Crystal, Symmetry, Case, Method, Isotropically averaged lattice contribution to the thermal conductivity at 300 K (vdW-corrected r2SCAN) [W/(m K)], Minimum principal component of κ_ph(300 K) from the BTE at the r²SCAN level [W/(m K)], max-to-min anisotropy ratio of the phonon thermal conductivity at 300 K from r²SCAN BTE calculations, Mean phonon Γ/ω at 300 K (r2SCAN BTE) [%], "off-diagonal fraction κ_OD/κ_L at 300 K (BTE, r2SCAN) [%]"
ZnBeSe₂, "I4̄2d, No. 122", temperature: 300, Boltzmann equation in r²SCAN+rVV10, 18.6, 18.22, 1.03, 0.51, 0.91
ordered BeSe₀.₂₅S₀.₇₅, "P4̄3m, No. 215", temperature: 300, Boltzmann equation in r²SCAN+rVV10, 73.9, 73.95, 1.00, 0.31, 0.47